formula  symmetry  functional  remark  result
TcSc  Pm3̄m  r2SCAN  -  unit cell volume 33.78 Å³; number of atoms in the cell 2
NaCuO₂ (sodium cuprate(III))  C2/m  r2SCAN  -  cell volume V (8 atoms) 90.64 Å³
CoThSb  F4̄3m  r2SCAN  -  unit cell volume 274.7 Å³; number of formula units Z 4
Ru4AlGe3  P4/mmm  r2SCAN  -  volume of the unit cell (Z = 1) 107.9 Å³
InBi₃Te₆  R3m  rev-vdW-DF2  -  unit cell volume (hexagonal axes, Z = 3) 1016 Å³; volume per atom 33.87 Å³
Zn₃Ba₃Ge₂  Cmcm  r2SCAN  -  cell volume (32 atoms) 950.1 Å³; volume per atom 29.69 Å³
PtSrSb  P6̄m2  r2SCAN  -  volume of the conventional unit cell (3 atoms) 81.03 Å³
Ta₅Ge₃  I4/mcm  PBE  -  unit cell volume 537.6 Å³; number of formula units Z 4
NiPd₂PtSi₄  Pm  SevenNet-0 (machine-learned potential)  -  unit cell volume (Z = 2) 232.1 Å³
PdCoTi₂  P4/mmm  MACE-MPA-0 (machine-learned potential)  -  unit-cell volume (4 atoms) 57.45 Å³
SeO₂ (selenious anhydride)  Ama2  r2SCAN  -  unit cell volume (12 atoms) 177.0 Å³
Cs3AgAuCl2Br3  I4mm  r²SCAN+D4  -  conventional cell volume 736.6 Å³; number of atoms in the cell 20
HfFe3  R-3m  PET-OMat-S (machine-learned potential)  -  unit cell volume (hexagonal axes) 491.6 Å³; number of atoms in the cell 36
rock salt tin antimonide  Fm3̄m  PBEsol  -  cell volume 226.2 Å³; number of formula units Z 4
Sr₅Ca₂Hf₇B₁₄O₄₂  R3̄  PBE0  -  conventional cell volume (hexagonal axes, 210 atoms) 2507 Å³; volume per atom 11.94 Å³
FeMnCo₂Sc₂Ge₄  C222  PBEsol  not the ground state  volume of the conventional unit cell (20 atoms) 292.7 Å³